First-principles data

Task: estimate the BEEF-vdW, on RPBE's structures result for 1T-tantalum diselenide (0001) (slab: large).
Answer: BEEF-vdW oxygen adsorption energy E_ads 2.88 eV, ΔE_OOH* (BEEF-vdW) 4.65 eV and BEEF-vdW adsorption energy of O relative to that of OOH -1.76 eV

Measurements on Mg2V2O7 (triclinic, P-1) find a density of 3.26 g/cm³ (calculated from X-ray cell).
Task: estimate the r2SCAN+rVV10 result for alpha-magnesium pyrovanadate.
Answer: theoretical density 3.43 g cm⁻³, formation energy with respect to competing phases -7 meV per atom and crystal binding energy relative to isolated atoms 5.86 eV atom⁻¹

Task: estimate the PBEsol result for rhombohedral IrPd3GeSi3 (R3).
Answer: formation energy -0.5 eV atom⁻¹

In the lab, CaBa2TeO6 (Fm-3m) shows a density of 6.04 g/cm³ (perovskite-type, X-ray density).
Q: What does r²SCAN give for cubic CaBa2TeO6 (Fm-3m)?
A: The theoretical density is 6.01 g cm⁻³, the formation energy with respect to competing phases is -93 meV per atom and the crystal binding energy relative to isolated atoms is 5.18 eV atom⁻¹.